Formula; Space group; Theory; Remark; Result
hexagonal Fe3Mn; P63/mmc, no. 194; GGA-PBEsol; doubtful; unit cell volume (Z = 2) 80.01 Å³
BaPr2CuO5; P4/mbm; r2SCAN+rVV10; -; volume of the conventional unit cell (Z = 2) 265.5 Å³
cubic AgF6GaK2; Fm-3m, no. 225; CHGNet 0.3.0 (machine-learned potential); -; unit cell volume (40 atoms) 654.1 Å³
hexagonal AuS2Y; P63/mmc, no. 194; r²SCAN; -; "unit cell volume 213.8 Å³; number of formula units Z 2"
monoclinic Ca2O8Sn3; C2/m, no. 12; rigid-ion Morse (force field); -; "conventional cell volume (Z = 2) 362.1 Å³; volume per atom 13.93 Å³"
Cu3AuSn6; R-3m; r²SCAN; -; cell volume (hexagonal axes, Z = 3) 644.8 Å³
monoclinic NbW2; C2/m, no. 12; r²SCAN; -; "volume of the conventional unit cell 197.8 Å³; number of formula units Z 4"
2H-tantalum disulphide; P63/mmc, no. 194; PBE+D3(BJ); -; "unit-cell volume (Z = 2) 113.5 Å³; volume per atom 18.91 Å³"
rhombohedral Al2Ca3Ni7; R-3m, no. 166; r²SCAN; -; "cell volume V (hexagonal axes) 540.0 Å³; number of atoms in the cell 36"
rhombohedral Al2AsP; R3m, no. 160; GFN1-xTB (tight binding); -; "unit cell volume (hexagonal axes) 257.4 Å³; number of formula units Z 3"
hexagonal AuBi2; P6/mmm, no. 191; SevenNet-l3i5 (machine-learned potential); -; "unit cell volume 85.50 Å³; number of atoms in the cell 3; volume per atom 28.50 Å³"
AlPtCu4; F-43m; MS1; -; unit cell volume (24 atoms) 296.6 Å³
tetragonal Fe6GaPt; P4/mmm, no. 123; GGA-PBE; -; "unit cell volume (Z = 1) 100.9 Å³; volume per atom 12.62 Å³"
cubic MnOsVZr; F-43m, no. 216; GGA-PBE; -; "cell volume V (16 atoms) 238.3 Å³; volume per atom 14.89 Å³"
hexagonal C3NSc5; P63mc, no. 186; r²SCAN; -; conventional cell volume (18 atoms) 280.2 Å³
wurtzite indium monoantimonide; P63mc, no. 186; r2SCAN+D4+SOC; -; unit cell volume (Z = 2) 139.3 Å³
tetragonal Bi2GeTe4; I-4m2, no. 119; GGA-PBEsol; -; "volume of the unit cell (Z = 2) 453.8 Å³; volume per atom 32.42 Å³"
monoclinic ordered In0.75Ga0.25Te0.5Se0.5; Cm, no. 8; PBE+D3(BJ); -; "unit cell volume 493.7 Å³; number of atoms in the cell 16; volume per atom 30.86 Å³"
LaSiGeNbO8; I-4m2; MACE-MPA-0 (machine-learned potential); -; "cell volume 307.5 Å³; number of formula units Z 2"
monoclinic antimony telluride iodide; C2/m, no. 12; GGA-PBE; -; "unit cell volume 477.0 Å³; number of atoms in the cell 12"
trigonal CoLuO6Te; P312, no. 149; HSE; -; "volume of the conventional unit cell 103.3 Å³; number of atoms in the cell 9"
hexagonal elemental tin; P-62m, no. 189; mBEEF; -; "volume of the conventional unit cell 236.5 Å³; number of atoms in the cell 9; volume per atom 26.28 Å³"
Ti3WNi2; P4/mmm; PET-OMat-S (machine-learned potential); -; "unit-cell volume 86.82 Å³; number of atoms in the cell 6"
NbCoSi; F-43m; OFR2; -; "conventional cell volume 173.6 Å³; number of atoms in the cell 12; volume per atom 14.47 Å³"
hexagonal tricesium antimonide; P63/mmc, no. 194; PET-OMat-S (machine-learned potential); -; "cell volume 449.7 Å³; number of formula units Z 2; volume per atom 56.21 Å³"
WSSe; Cm; PBE+D3(BJ); -; "unit cell volume 447.8 Å³; number of atoms in the cell 24"
orthorhombic CaF6Zn2; Aea2, no. 41; r²SCAN; -; unit cell volume (36 atoms) 435.6 Å³
orthorhombic Ge2HfSiTi2Zr3; Amm2, no. 38; r2SCAN+SOC; -; unit cell volume (Z = 2) 333.2 Å³
rhombohedral C7Si4Ti3; R3m, no. 160; HSE; -; "volume of the conventional unit cell (hexagonal axes) 478.9 Å³; number of atoms in the cell 42"
tetragonal Ag2Hf5Ta; P-4m2, no. 115; GGA-PBEsol; -; "unit-cell volume 155.2 Å³; number of formula units Z 1; volume per atom 19.40 Å³"
monoclinic ordered Hg0.5Mg0.5S; Cm, no. 8; GGA-PBE; -; conventional cell volume (24 atoms) 597.9 Å³
monoclinic O4TiV; Pc, no. 7; PET-OMat-S (machine-learned potential); -; volume of the unit cell (Z = 2) 126.5 Å³